Formula & Space group & Method & Static refractive index n(0) & Optical permittivity ε$_{opt}$ & Index of refraction at 589 nm & Long-wavelength birefringence & Δn at 589 nm & Abbe number \\
\hline
C34H28Cl4Cu2N2O8 & P-1 & r²SCAN+rVV10 shifted to the HSE06 gap & 1.67 & 2.79 & 1.69 & 0.139 & 0.145 & 41 \\
ScOF & Pbca & r²SCAN shifted to the HSE06 gap & 1.83 & 3.35 & 1.85 & 0.038 & 0.041 & 48 \\